Simulation summary

- MgRhF6 (No. 149): r²SCAN and HSE06 effective e_33 along the optimum direction 0.14 C/m2, piezoelectric coefficient d_33 maximized over crystal orientation 3.1 pC/N, highest piezoelectric d constant for shear deformation 8.3 pC/N, magnitude of d_h 0.0 pC/N, longitudinal piezoelectric g constant maximised over direction 61.5 mV m/N, maximum thickness-mode electromechanical coupling coefficient k_t² 0.4 %
- FeSc(AsO4)2 (No. 119): r²SCAN+U and HSE06 effective e_33 along the optimum direction 0.24 C/m2, piezoelectric coefficient d_33 maximized over crystal orientation 1.3 pC/N, highest piezoelectric d constant for shear deformation 3.8 pC/N, magnitude of d_h 0.0 pC/N, longitudinal piezoelectric g constant maximised over direction 8.0 mV m/N, maximum thickness-mode electromechanical coupling coefficient k_t² 0.1 %
- MgGaVO4 (No. 91): r²SCAN+U and HSE06 effective e_33 along the optimum direction 0.00 C/m2, piezoelectric coefficient d_33 maximized over crystal orientation 0.0 pC/N, highest piezoelectric d constant for shear deformation 0.1 pC/N, magnitude of d_h 0.0 pC/N, longitudinal piezoelectric g constant maximised over direction 0.0 mV m/N, maximum thickness-mode electromechanical coupling coefficient k_t² 0.0 %
- Al5C3N (P63mc): r2SCAN meta-GGA effective e_33 along the optimum direction 0.49 C/m2, piezoelectric coefficient d_33 maximized over crystal orientation 1.3 pC/N, highest piezoelectric d constant for shear deformation 1.3 pC/N, magnitude of d_h 0.7 pC/N, longitudinal piezoelectric g constant maximised over direction 10.4 mV m/N, maximum thickness-mode electromechanical coupling coefficient k_t² 0.5 %
- CaPtTeO6 (No. 149): r2SCAN meta-GGA effective e_33 along the optimum direction 0.22 C/m2, piezoelectric coefficient d_33 maximized over crystal orientation 1.8 pC/N, highest piezoelectric d constant for shear deformation 3.7 pC/N, magnitude of d_h 0.0 pC/N, longitudinal piezoelectric g constant maximised over direction 19.9 mV m/N, maximum thickness-mode electromechanical coupling coefficient k_t² 0.2 %
- layered perovskite calcium pyroniobate (No. 4): r2SCAN meta-GGA effective e_33 along the optimum direction 1.49 C/m2, piezoelectric coefficient d_33 maximized over crystal orientation 8.6 pC/N, highest piezoelectric d constant for shear deformation 10.5 pC/N, magnitude of d_h 3.7 pC/N, longitudinal piezoelectric g constant maximised over direction 27.7 mV m/N, maximum thickness-mode electromechanical coupling coefficient k_t² 3.3 %
- wurtzite-stannite copper zinc germanium sulfide: r2SCAN meta-GGA effective e_33 along the optimum direction 0.15 C/m2, piezoelectric coefficient d_33 maximized over crystal orientation 1.4 pC/N, highest piezoelectric d constant for shear deformation 2.2 pC/N, magnitude of d_h 0.3 pC/N, longitudinal piezoelectric g constant maximised over direction 15.2 mV m/N, maximum thickness-mode electromechanical coupling coefficient k_t² 0.2 %